First-principles data

At the HSE06 level, cubic Cs$_{2}$HgPbCl$_{6}$ (No. 225) shows a unit-cell volume of 1341 Å³, a number of atoms in the cell of 40 and a volume per atom of 33.52 Å³.
According to r²SCAN+rVV10, orthorhombic BaLa$_{7}$Bi$_{8}$ (No. 47) has a volume of the conventional unit cell (Z = 1) of 596.5 Å³ and a volume per atom of 37.28 Å³.
According to r²SCAN+U, orthorhombic FeBO$_{3}$ (No. 62) has a volume of the conventional unit cell (20 atoms) of 185.6 Å³.
At the r²SCAN+SOC level, HfIr7 (Fm-3m) shows a volume of the conventional unit cell (32 atoms) of 471.7 Å³.
According to HSE06, rhombohedral CsNbCl$_{6}$ (No. 166) has a unit-cell volume (hexagonal axes) of 818.0 Å³ and a number of formula units Z of 3.
At the Stillinger-Weber (force field) level, monoclinic CdHgZnSe$_{3}$ (No. 9) shows a conventional cell volume of 626.0 Å³, a number of formula units Z of 4 and a volume per atom of 26.08 Å³.
According to PBEsol, hexagonal WC has a unit cell volume (Z = 1) of 20.64 Å³.
According to r²SCAN+U, orthorhombic CaCuO$_{2}$ (No. 63) has a cell volume of 199.8 Å³, a number of atoms in the cell of 16 and a volume per atom of 12.49 Å³.
At the PBE level, Li8MgGe (R-3m) shows a volume of the conventional unit cell (hexagonal axes) of 530.4 Å³ and a number of formula units Z of 3.
According to LDA, hexagonal SnS (No. 194) has a unit-cell volume (4 atoms) of 93.79 Å³.
According to r²SCAN+rVV10, orthorhombic SrInPO$_{4}$ (No. 62) has a conventional cell volume of 406.3 Å³, a number of formula units Z of 4 and a volume per atom of 14.51 Å³.
According to r2SCAN, triclinic GaTaF$_{6}$ (No. 1) has a volume of the unit cell (8 atoms) of 127.0 Å³.